We ran r2SCAN+rVV10 on WO3 in R3, #146 and found that its net magnetization is 0.0 μB per atom. When Li3La2P3 in R-3m is calculated with DFT-r2SCAN, the net magnetization is 0.0 μB per atom. When Rh2O3 in Pbcn is calculated with DFT-r2SCAN, the net magnetization is 0.0 μB per atom. When BaCu2SiSe4 in Ama2, #40 is calculated with HSEsol, the net magnetization is 0.0 μB per atom. When Ba2HgWO6 in Fm-3m, #225 is calculated with r2SCANh, the net magnetization is 0.0 μB per atom. We ran r2SCAN+rVV10 on CrTiV2O6 in R3, #146 and found that its net magnetization is 0.2 μB per atom. We ran DFT-PBEsol on TiV2CN2 in P-6m2, #187 (same cell size and shape as TiW2CN2) and found that its net magnetization is 0.2 μB per atom. When Mn(NH3)S in P21/m, #11 is calculated with DFT-r2SCAN, the net magnetization is 0.0 μB per atom. When spinel CdIn2Se4 in Fd-3m is calculated with DFT-r2SCAN, the net magnetization is 0.0 μB per atom. We ran DFT-r2SCAN on Li2PdCd in Fm-3m, #225 and found that its net magnetization is 0.0 μB per atom. When Na3H3Se2S in P3m1, #156 is calculated with r2SCAN+rVV10, the net magnetization is 0.0 μB per atom. When K2TiH6 in Fm-3m, #225 is calculated with DFT-r2SCAN, the net magnetization is 0.0 μB per atom. When ClOF3 in I-4, #82 is calculated with r2SCAN+rVV10, the net magnetization is 0.0 μB per atom. When Sc2Fe in I4/mcm, #140 is calculated with DFT-PBE, the net magnetization is 0.2 μB per atom. We ran DFT-r2SCAN on Hf2VAl3 in P63/mmc and found that its net magnetization is 0.3 μB per atom. When RuC3O3I2 in C2/m, #12 is calculated with r2SCAN+rVV10, the net magnetization is 0.0 μB per atom. When Ta5W3Mo4N4 in P4mm, #99 is calculated with DFT-PBE, the net magnetization is 0.0 μB per atom. When TiFeH6 in F-43m, #216 is calculated with DFT-PBE, the net magnetization is 0.0 μB per atom. We ran r2SCAN+rVV10 on RbSnBr3 in R3c, #161 and found that its net magnetization is 0.0 μB per atom. When Li2CuN in Cmcm, #63 is calculated with r2SCAN+rVV10, the net magnetization is 0.0 μB per atom. When NbBr4 in C2/m, #12 is calculated with r2SCAN+D4, the net magnetization is 0.0 μB per atom. When V6ReGa in Pm-3, #200 is calculated with DFT-r2SCAN, the net magnetization is 0.0 μB per atom. We ran DFT-r2SCAN on Ba2RhTaSe6 in P-3m1, #164 and found that its net magnetization is 0.0 μB per atom. We ran r2SCAN+rVV10 on TaSiICl7 in P1, #1 and found that its net magnetization is 0.0 μB per atom.